Computed values

According to DFT (r2SCAN), Ca$_{3}$Al$_{3}$NbSi$_{2}$O$_{14}$ (space group #150) has a strongest IR peak position of 715 cm^-1, a band strength A of the most intense IR absorption of 2336 km/mol, a total IR intensity of 18328 km/mol and a highest polar longitudinal optical phonon frequency of 1053 cm^-1. According to DFT (r2SCAN), CaAsP (space group #5) has a strongest IR peak position of 251 cm^-1, a band strength A of the most intense IR absorption of 237 km/mol, a total IR intensity of 637 km/mol and a highest polar longitudinal optical phonon frequency of 417 cm^-1. According to r2SCAN+rVV10 and r2SCAN, CuAlSnSe$_{4}$ (space group #82) has a strongest IR peak position of 348 cm^-1, a band strength A of the most intense IR absorption of 657 km/mol, a total IR intensity of 1467 km/mol and a highest polar longitudinal optical phonon frequency of 370 cm^-1. According to r2SCAN+U and HSE06, Ba$_{2}$ZrVO$_{6}$ (space group #139) has a strongest IR peak position of 190 cm^-1, a band strength A of the most intense IR absorption of 6246 km/mol, a total IR intensity of 16592 km/mol and a highest polar longitudinal optical phonon frequency of 744 cm^-1. According to r2SCAN+rVV10 and r2SCAN, CaNb$_{2}$F$_{12}$ (space group #5) has a strongest IR peak position of 560 cm^-1, a band strength A of the most intense IR absorption of 1154 km/mol, a total IR intensity of 4992 km/mol and a highest polar longitudinal optical phonon frequency of 755 cm^-1. According to r2SCAN+rVV10 and r2SCAN, Sb$_{2}$Te$_{2}$O$_{7}$ (space group #12) has a strongest IR peak position of 135 cm^-1, a band strength A of the most intense IR absorption of 1875 km/mol, a total IR intensity of 10683 km/mol and a highest polar longitudinal optical phonon frequency of 784 cm^-1. According to r2SCAN+U and HSE06, Co$_{2}$As$_{2}$O$_{5}$ (space group #2) has a strongest IR peak position of 558 cm^-1, a band strength A of the most intense IR absorption of 897 km/mol, a total IR intensity of 5395 km/mol and a highest polar longitudinal optical phonon frequency of 818 cm^-1. According to r2SCAN+rVV10 and r2SCAN, BiCdO$_{2}$Cl (space group #11) has a strongest IR peak position of 310 cm^-1, a band strength A of the most intense IR absorption of 1292 km/mol, a total IR intensity of 3037 km/mol and a highest polar longitudinal optical phonon frequency of 580 cm^-1. At the DFT (r2SCAN) level, Tl2CuAsO4 (space group P21) shows a strongest IR peak position of 786 cm^-1, a band strength A of the most intense IR absorption of 593 km/mol, a total IR intensity of 3708 km/mol and a highest polar longitudinal optical phonon frequency of 842 cm^-1. According to r2SCAN+rVV10 and r2SCAN, BiCuSe$_{2}$ (space group #62) has a strongest IR peak position of 134 cm^-1, a band strength A of the most intense IR absorption of 338 km/mol, a total IR intensity of 750 km/mol and a highest polar longitudinal optical phonon frequency of 210 cm^-1. According to r2SCAN+rVV10 and HSE06, BaSrMnS3 (space group Pnma) has a strongest IR peak position of 176 cm^-1, a band strength A of the most intense IR absorption of 359 km/mol, a total IR intensity of 1923 km/mol and a highest polar longitudinal optical phonon frequency of 346 cm^-1. At the DFT (r2SCAN) level, RbLiSO4 (space group P21/c) shows a strongest IR peak position of 1114 cm^-1, a band strength A of the most intense IR absorption of 774 km/mol, a total IR intensity of 3318 km/mol and a highest polar longitudinal optical phonon frequency of 1217 cm^-1. At the DFT (r2SCAN) level, In$_{3}$AsO$_{7}$ (space group #20) shows a strongest IR peak position of 400 cm^-1, a band strength A of the most intense IR absorption of 1155 km/mol, a total IR intensity of 8317 km/mol and a highest polar longitudinal optical phonon frequency of 860 cm^-1. At the r2SCAN+rVV10 and HSE06 level, C$_{18}$H$_{18}$CoN$_{4}$O$_{6}$ (space group #2) shows a strongest IR peak position of 3332 cm^-1, a band strength A of the most intense IR absorption of 3104 km/mol, a total IR intensity of 16574 km/mol and a highest polar longitudinal optical phonon frequency of 3577 cm^-1. At the r2SCAN+rVV10 and r2SCAN level, C₂H₄AgN₅O₅ (space group Cc, monoclinic) shows a strongest IR peak position of 1708 cm^-1, a band strength A of the most intense IR absorption of 1895 km/mol, a total IR intensity of 9917 km/mol and a highest polar longitudinal optical phonon frequency of 3460 cm^-1. At the DFT (r2SCAN) level, Y$_{2}$AgCuO$_{4}$ (space group #187) shows a strongest IR peak position of 323 cm^-1, a band strength A of the most intense IR absorption of 2961 km/mol, a total IR intensity of 4790 km/mol and a highest polar longitudinal optical phonon frequency of 730 cm^-1. At the r2SCAN and PBEsol level, LiGdSe2 (space group R-3m) shows a strongest IR peak position of 144 cm^-1, a band strength A of the most intense IR absorption of 927 km/mol, a total IR intensity of 1619 km/mol and a highest polar longitudinal optical phonon frequency of 297 cm^-1. According to DFT (r2SCAN), orthorhombic dicalcium germanide has a strongest IR peak position of 133 cm^-1, a band strength A of the most intense IR absorption of 309 km/mol, a total IR intensity of 1098 km/mol and a highest polar longitudinal optical phonon frequency of 227 cm^-1. According to r2SCAN+U and HSE06, NaMnVO$_{4}$ (space group #62) has a strongest IR peak position of 736 cm^-1, a band strength A of the most intense IR absorption of 1069 km/mol, a total IR intensity of 4826 km/mol and a highest polar longitudinal optical phonon frequency of 929 cm^-1. At the DFT (r2SCAN) level, magnesium scandium selenide spinel shows a strongest IR peak position of 187 cm^-1, a band strength A of the most intense IR absorption of 2157 km/mol, a total IR intensity of 3427 km/mol and a highest polar longitudinal optical phonon frequency of 320 cm^-1. According to DFT (r2SCAN), promethia (space group #164) has a strongest IR peak position of 208 cm^-1, a band strength A of the most intense IR absorption of 1769 km/mol, a total IR intensity of 4323 km/mol and a highest polar longitudinal optical phonon frequency of 599 cm^-1. At the r2SCAN+U and HSE06 level, Ba$_{2}$FeRuO$_{6}$ (space group #225) shows a strongest IR peak position of 185 cm^-1, a band strength A of the most intense IR absorption of 10160 km/mol, a total IR intensity of 16904 km/mol and a highest polar longitudinal optical phonon frequency of 680 cm^-1. At the DFT (r2SCAN) level, Nd$_{3}$CuGeS$_{7}$ (space group #173) shows a strongest IR peak position of 247 cm^-1, a band strength A of the most intense IR absorption of 1842 km/mol, a total IR intensity of 4684 km/mol and a highest polar longitudinal optical phonon frequency of 437 cm^-1. At the DFT (r2SCAN) level, Ba$_{2}$(TeO$_{2}$)(TeO$_{3}$) (space group #6) shows a strongest IR peak position of 631 cm^-1, a band strength A of the most intense IR absorption of 987 km/mol, a total IR intensity of 4428 km/mol and a highest polar longitudinal optical phonon frequency of 749 cm^-1.